Simulation summary

Formula, Symmetry, Theory, Result
CoBiS3, C2/m, r2SCAN+rVV10, unit cell volume 437.4 Å³; number of formula units Z 4; volume per atom 21.87 Å³
MgZr3Au2NiAl2, #38, r2SCAN, conventional cell volume 325.9 Å³; number of atoms in the cell 18; volume per atom 18.10 Å³
KReCl6, #84, r2SCAN, unit-cell volume (16 atoms) 452.6 Å³
CaCdO2, P4/mmm, PBEsol, cell volume 56.92 Å³; number of formula units Z 1
Ta3W5, #229, r2SCAN+rVV10, cell volume (16 atoms) 262.4 Å³; volume per atom 16.40 Å³
PtIn6Ga2O8, #225, PBE, unit cell volume (68 atoms) 1049 Å³
GeTe, P213, r2SCAN, conventional cell volume (Z = 32) 1761 Å³
HfPdPtAu, I-4m2, r2SCAN, unit cell volume 132.6 Å³; number of atoms in the cell 8